{"formula": "InAlPBi", "sg": "Pmm2", "xc": "MACE-MPA-0 (machine-learned potential)", "remark": "doubtful: it relaxed to a cell whose proportions differ from the given one's by over 8%", "cell volume (Z = 1) [Å³]": 116.2, "volume per atom [Å³]": 29.04}
{"formula": "NiAs-type platinum monobismuthide", "xc": "r²SCAN+SOC", "volume of the unit cell [Å³]": 91.99, "number of atoms in the cell": 4, "volume per atom [Å³]": 23.00}
{"formula": "Mn4Nb2O9", "sg": "P-3c1", "xc": "r²SCAN+D4", "volume of the conventional unit cell [Å³]": 343.2, "number of atoms in the cell": 30, "volume per atom [Å³]": 11.44}
{"formula": "RhAsP", "sg": "P21/c, monoclinic", "xc": "r2SCAN", "conventional cell volume [Å³]": 195.4, "number of formula units Z": 4}